First-principles data

compound	symmetry	theory	remark	result
Ti3Pt	Pm-3n	DFT (LDA)	-	unit-cell volume 120.0 Å³; number of atoms in the cell 8
LaZn2In2	I4/mmm	DFT (r2SCAN)	-	unit-cell volume 225.5 Å³; number of atoms in the cell 10
L11 PtCo	-	DFT (r2SCAN)	-	unit-cell volume (hexagonal axes) 80.48 Å³; number of atoms in the cell 6
MnCrIr2O5F3	Pmn21	r²SCAN+U	-	unit-cell volume 267.8 Å³; number of formula units Z 2
TiIr2Ga	Fm-3m	GAM	-	unit-cell volume (16 atoms) 232.8 Å³
MgTiCl6	R-3	DFT (r2SCAN)	-	unit-cell volume (hexagonal axes, Z = 3) 544.0 Å³
CuGaW2O6	R3	HISS	-	unit-cell volume (hexagonal axes, 30 atoms) 311.6 Å³
CuAu2AsSe4	I-42m	DFT-PBEsol	-	unit-cell volume (Z = 2) 379.1 Å³
Rh2TlGa	P63/mmc	DFT (r2SCAN)	-	unit-cell volume 135.1 Å³; number of atoms in the cell 8
clinopyroxene-type LiVO3	-	r²SCAN+rVV10	-	unit-cell volume 454.4 Å³; number of atoms in the cell 40
WTi2IrO8	Cmm2	PET-OMAD-S (machine-learned potential)	-	unit-cell volume 256.0 Å³; number of formula units Z 2; volume per atom 10.67 Å³
ZrNi2Zn3	Imm2	DFT (r2SCAN)	-	unit-cell volume (Z = 2) 165.0 Å³
HfNbCN	P2/m	r²SCAN+D3(BJ)	-	unit-cell volume 90.99 Å³; number of atoms in the cell 8
ZrSnS4	Imma	PET-MAD-S 1.6 (machine-learned potential)	-	unit-cell volume 575.1 Å³; number of formula units Z 4
Cu3AsS4	Pmn21	DFT-PBE	-	unit-cell volume (16 atoms) 301.5 Å³
Sc3InO	P63/mmc	DFT (r2SCAN)	-	unit-cell volume 528.3 Å³; number of atoms in the cell 30
Ca6MoO8	I4/mmm	r²SCAN+U	-	unit-cell volume 425.1 Å³; number of atoms in the cell 30
Ti5NbAl2	I4/mmm	DFT (r2SCAN)	-	unit-cell volume 270.7 Å³; number of atoms in the cell 16
BaIn	I4/mmm	DFT-PBEsol	-	unit-cell volume (Z = 8) 564.3 Å³
PrSb5O12	R-3m	DFT (r2SCAN)	-	unit-cell volume (hexagonal axes) 757.1 Å³; number of atoms in the cell 54; volume per atom 14.02 Å³
Y2Sc2BiSb	I4mm	r²SCAN+rVV10	-	unit-cell volume 315.0 Å³; number of formula units Z 2
ZrFe4Ge2	P42/mnm	DFT-PBEsol	-	unit-cell volume 181.1 Å³; number of formula units Z 2; volume per atom 12.94 Å³
Fe2CoB3	P-1	DFT (r2SCAN)	-	unit-cell volume (12 atoms) 95.40 Å³; volume per atom 7.950 Å³
Ta2AlB6	P6/mmm	DFT-PBE	-	unit-cell volume 81.54 Å³; number of atoms in the cell 9
TiCo2CuAl2	Amm2	EAM (force field)	doubtful: it relaxed to a cell whose proportions differ from the given one's by over 8%	unit-cell volume (12 atoms) 168.9 Å³
Cd3MnSe4	Pmm2	DFT (r2SCAN)	-	unit-cell volume (8 atoms) 222.9 Å³; volume per atom 27.86 Å³
Cd4SnTe5	R3m	AM05	-	unit-cell volume (hexagonal axes, 30 atoms) 1105 Å³; volume per atom 36.83 Å³
Mg2Cd4BeSe7	R3m	PET-MAD-S 1.6 (machine-learned potential)	-	unit-cell volume (hexagonal axes, 42 atoms) 1109 Å³; volume per atom 26.41 Å³
BaCaSi	P4/nmm	rev-vdW-DF2	-	unit-cell volume 195.8 Å³; number of formula units Z 2
SbTeO	I4/mmm	r²SCAN+D3(BJ)-ATM	-	unit-cell volume (12 atoms) 262.7 Å³; volume per atom 21.89 Å³
hcp Mg	P63/mmc	EAM (force field)	-	unit-cell volume (2 atoms) 46.19 Å³; volume per atom 23.09 Å³
BeZn3S2Se2	Amm2	DFT (r2SCAN)	-	unit-cell volume 315.6 Å³; number of atoms in the cell 16; volume per atom 19.73 Å³